* Mo in place of Co at the interface of CoSi2(001) on Si0.5Ge0.5(001), 1.62×10¹⁴ per cm²: DFT-HSE06 (remark: a lone dopant may differ; an idealized interface; the same calculation in r2SCAN failed its lab check) electron barrier height 0.71 eV, p-type Schottky barrier height 0.22 eV
* Er in contact with GaSb(110): r2SCAN with HSE06 band edges (remark: this method failed a lab check: a barrier's change between two contacts on one III–V crystal; this method failed a lab check: a barrier's change between two nitrides or other such compounds on Si or Ge; 4f levels left out) n-SBH 0.31 eV, p-SBH 0.23 eV
* Mo3Ga in contact with ZnS(110): r2SCAN with HSE06 band edges (remark: this method failed its lab check) n-SBH 1.23 eV, p-SBH 2.13 eV
* Mg5Ga2 in contact with Ge(110): r2SCAN with HSE06 band edges (remark: this method failed its lab check) n-SBH 0.63 eV
* RhO2 in contact with GaAs(100): r2SCAN with HSE06 band edges (remark: this method failed its lab check) n-SBH 1.20 eV, p-SBH 0.03 eV
* cubic HoTe(100)/cubic Y3Al5O12(100) interface: r2SCAN+rVV10 with HSE06 band edges (remark: this method failed a lab check: a barrier's change between two metals on one substrate; 4f levels left out) n-SBH 1.33 eV, p-SBH 4.92 eV
* NbPtSi in contact with SiGe(100): r2SCAN with HSE06 band edges (remark: this method failed its lab check) n-SBH 0.79 eV, p-SBH 0.24 eV
* Co(0001) deposited on Y2O3(110): r2SCAN+rVV10 with HSE06 band edges n-SBH 2.33 eV
* cubic ZrN(100)/monazite NdPO4(010) interface: r2SCAN+rVV10 with HSE06 band edges (remark: this method failed a lab check: a barrier's change between two metals on one substrate; 4f levels left out) n-SBH 1.77 eV, p-SBH 5.75 eV
* YAg in contact with 3C-SiC(100): r2SCAN with HSE06 band edges (remark: this method failed its lab check) n-SBH 0.44 eV, p-SBH 1.78 eV
* tetragonal TiAl(110)/orthorhombic SrBi2Ta2O9(100) interface: r2SCAN+rVV10 with HSE06 band edges (remark: this method failed a lab check: a barrier's change between two metals on one substrate) n-SBH 1.32 eV, p-SBH 2.41 eV
* delafossite PtCoO2(11-20)/hexagonal GaN(10-10) interface, fit 3: r2SCAN+rVV10 with HSE06 band edges (remark: this method failed a lab check: a barrier's change between two metals on one substrate) n-SBH 1.64 eV, p-SBH 1.56 eV